Computed values

compound; symmetry; theory; magnetic moment per formula unit [μB]
KCrP2Se3S4; C2, monoclinic; r2SCAN+rVV10; 0.00